Computed values

When KZn4P3 (space group R-3m) is calculated with r2SCAN+SOC (remark: The undoped crystal's own electrons and holes change the coefficient by 10 μV/K or more up to 10¹⁸ per cm³ at 600 K and up to 10¹⁹ at 900 K, and the second set's often at heavier doping and lower temperature too. Those values, of which some even have their sign reversed, hang on the gap, and on giving electrons and holes the same relaxation time. r2SCAN usually makes a gap too narrow. HSE06 gives these bands a gap of 1.17 eV), the intrinsic carrier concentration at 600 K is 1.2e+17 cm^-3 and the intrinsic carrier concentration at 900 K is 2.2e+18 cm^-3. When Sc3MgO (scandium magnesium oxide) (space group Cm, #8) is calculated with r2SCAN meta-GGA, the Fermi-level DOS projected onto Sc 3d orbitals (per eV per Sc atom) is 1.02 and the Fermi-level DOS projected onto O 2p orbitals (per eV per O atom) is 0.036. We ran r2SCAN meta-GGA on WSeS (space group P-6m2, #187) and found that its powder d_eff is 8.60 pm/V, its maximum SHG coefficient d for parallel pump and harmonic polarizations is 12.5 pm/V and its Miller's ratio is 0.008 pm/V. We ran r2SCAN meta-GGA on Li3Au intermetallic (space group Fm-3m, #225) and found that its CIELAB lightness L* is 96, its color coordinate a* is 0.00, its CIE b* is 2 and its chroma C* is 2. When electron transport in ZnBeS2 (zinc beryllium sulfide) (space group P-4m2, #115) is calculated with HSE06+SOC, the Seebeck coefficient α for a doping density of 1e+18/cm³ at 300 K is -472 μV/K, the Seebeck coefficient α for a doping density of 1e+19/cm³ at 300 K is -280 μV/K, the Seebeck coefficient α for a doping density of 1e+20/cm³ at 300 K is -123 μV/K and the Seebeck coefficient α for a doping density of 1e+21/cm³ at 300 K is -33 μV/K. When K6OSe2 (space group P-3m1, #164) is calculated with HSE06+BSE, the median energy of optical transitions is 5.113 eV. When TiV3O9 (space group C2/m) is calculated with r2SCAN+U, the crystallographic density Dx is 3.71 g/cm^3 and the energy relative to the most stable decomposition products is 26 meV/atom. When MnPuO4(OH)2 (space group Cm, #8) is calculated with r2SCAN+U, the shortest O–H bond length is 1.01 Å, the shortest Pu–O bond length is 1.79 Å and the shortest Mn–O bond length is 1.87 Å.